Simulation summary

Calculations on WRu7 [P-6m2] with r²SCAN yield a one-dimensional rms displacement of W atoms at 0 K of 0.026 Å and a one-dimensional rms displacement of Ru atoms at 0 K of 0.030 Å.
Calculations on SrYCuTe2Se [Cmcm] with r2SCAN+rVV10 yield a one-dimensional rms displacement of Sr atoms at 0 K of 0.047 Å, a one-dimensional rms displacement of Y atoms at 0 K of 0.041 Å, a one-dimensional rms displacement of Cu atoms at 0 K of 0.055 Å, a one-dimensional rms displacement of Te atoms at 0 K of 0.039 Å and a one-dimensional rms displacement of Se atoms at 0 K of 0.042 Å.
With r2SCAN+U, we obtain for NiPdO3 [R-3] a one-dimensional rms displacement of Ni atoms at 0 K of 0.038 Å, a one-dimensional rms displacement of Pd atoms at 0 K of 0.028 Å and a one-dimensional rms displacement of O atoms at 0 K of 0.050 Å.
Calculations on Na3TaF8 [C2/c] with r²SCAN yield a one-dimensional rms displacement of Na atoms at 0 K of 0.069 Å, a one-dimensional rms displacement of Ta atoms at 0 K of 0.031 Å and a one-dimensional rms displacement of F atoms at 0 K of 0.065 Å.
Calculations on In5S5Br [Pmn2_1] with r²SCAN yield a one-dimensional rms displacement of In atoms at 0 K of 0.047 Å, a one-dimensional rms displacement of S atoms at 0 K of 0.054 Å and a one-dimensional rms displacement of Br atoms at 0 K of 0.050 Å.
Calculations on Sr2FePtO6 [P21/c] with r2SCAN+U yield a one-dimensional rms displacement of Sr atoms at 0 K of 0.041 Å, a one-dimensional rms displacement of Fe atoms at 0 K of 0.039 Å, a one-dimensional rms displacement of Pt atoms at 0 K of 0.025 Å and a one-dimensional rms displacement of O atoms at 0 K of 0.060 Å.
With r2SCAN+U, we obtain for ZnCo(PO4)(OH) [P-1] a one-dimensional rms displacement of Zn atoms at 0 K of 0.045 Å, a one-dimensional rms displacement of Co atoms at 0 K of 0.043 Å, a one-dimensional rms displacement of H atoms at 0 K of 0.134 Å, a one-dimensional rms displacement of P atoms at 0 K of 0.040 Å and a one-dimensional rms displacement of O atoms at 0 K of 0.059 Å.
Calculations on ordered SrTe0.8Se0.2 [I4/mmm] with r2SCAN+rVV10 yield a one-dimensional rms displacement of Sr atoms at 0 K of 0.045 Å, a one-dimensional rms displacement of Te atoms at 0 K of 0.040 Å and a one-dimensional rms displacement of Se atoms at 0 K of 0.048 Å.
With r2SCAN+rVV10, we obtain for Ba2Cd2Sb3 [C2/m] a one-dimensional rms displacement of Ba atoms at 0 K of 0.041 Å, a one-dimensional rms displacement of Cd atoms at 0 K of 0.046 Å and a one-dimensional rms displacement of Sb atoms at 0 K of 0.041 Å.
With r²SCAN, we obtain for LaSF [P6_3/mmc] a one-dimensional rms displacement of La atoms at 0 K of 0.035 Å, a one-dimensional rms displacement of S atoms at 0 K of 0.054 Å and a one-dimensional rms displacement of F atoms at 0 K of 0.062 Å.
With r²SCAN, we obtain for Ga2Al2GeO8 [C2/m] a one-dimensional rms displacement of Ga atoms at 0 K of 0.035 Å, a one-dimensional rms displacement of Al atoms at 0 K of 0.042 Å, a one-dimensional rms displacement of Ge atoms at 0 K of 0.033 Å and a one-dimensional rms displacement of O atoms at 0 K of 0.050 Å.
With r²SCAN, we obtain for Ag2F3 [C2/c] a one-dimensional rms displacement of Ag atoms at 0 K of 0.050 Å and a one-dimensional rms displacement of F atoms at 0 K of 0.082 Å.